Calculated properties

[r2SCAN+rVV10 shifted to the HSE06 gap] C9H9N3O6 (P-1, No. 2): refractive index n at 51° from [100] (λ = 589 nm) = 1.53, n (λ = 589 nm, E at 41° to c) = 1.87, index of refraction at 40° to the b-axis for a wavelength of 589 nm = 2.08
[r2SCAN+U] Ni2Fe3Sn(PO4)6 (R3): bulk modulus B = 129 GPa
[DFT (r2SCAN)] Zn3RhCa (P4/nmm, No. 129): volume per atom = 19.0 Å³ per atom
[r2SCAN with spin–orbit coupling] ZrCaGe2O7 (C2, No. 5), n-type conduction: Seebeck coefficient at 600 K and a carrier concentration of 1e+18 cm⁻³ = -500 μV/K, Seebeck coefficient at 600 K and a carrier concentration of 1e+19 cm⁻³ = -304 μV/K, Seebeck coefficient at 600 K and a carrier concentration of 1e+20 cm⁻³ = -130 μV/K, Seebeck coefficient at 600 K and a carrier concentration of 1e+21 cm⁻³ = -55 μV/K
[DFT (r2SCAN)] Pd6Mg5Sb (Cmmm, No. 65): volume-normalised absorption cross-section of a small spherical particle in water over 400–700 nm = 29 μm²/μm³, volume-normalised absorption cross-section of a small spherical particle in water over 700–1350 nm = 4.0 μm²/μm³
[DFT (r2SCAN)] Na2OsO4 (P-62m), (21-30) surface, ending in O over Na (out of NaOs), O, O (out of NaO2), NaOs and O, from the bulk band edges: surface ionization energy = 4.59 eV
[DFT (r2SCAN)] CrLiRbO4 (P31c, No. 159): ε(0) = 5.7
[MACE-MPA-0 (machine-learned potential)] CuTa2O6 (P-1), (100) surface, 7.3 Å film (remark: not the ground state): surface energy per unit area = 0.66 J/m²
[vdW-DF] MgIr2In (Fm-3m): volume per atom = 16.8 Å³ per atom
[r2SCAN with spin–orbit coupling] TiMgCu2Se4 (I-42m, No. 121), valence-band holes (remark: The undoped crystal's own electrons and holes change the coefficient by 10 μV/K or more up to 10¹⁸ per cm³ at 600 K and up to 10¹⁹ at 900 K, and the second set's often at heavier doping and lower temperature too. Those values hang on the gap, and on giving electrons and holes the same relaxation time. r2SCAN usually makes a gap too narrow. HSE06 gives these bands a gap of 1.71 eV): (PF/τ)_max (300 K) = 23 ×10¹⁰ W/(m K² s), (PF/τ)_max (600 K) = 45 ×10¹⁰ W/(m K² s), (PF/τ)_max (900 K) = 53 ×10¹⁰ W/(m K² s)
[r2SCAN+rVV10] Sr5CaTe6 (C2/m): root-mean-square displacement of Sr along one axis at 0 K = 0.045 Å, root-mean-square displacement of Ca along one axis at 0 K = 0.057 Å, root-mean-square displacement of Te along one axis at 0 K = 0.041 Å
[r2SCAN+rVV10 with HSE06 band edges] HfAgCsTe3 (P21/m, No. 11), Cs_Ag defect, in the growth that favours it most: formation energy E_f of the defect with charge +2 for a Fermi level at the top of the valence band = 3.00 eV, formation energy E_f of the defect with charge +1 for a Fermi level at the top of the valence band = 2.92 eV, formation energy E_f of the defect with charge 0 for a Fermi level at the top of the valence band = 2.79 eV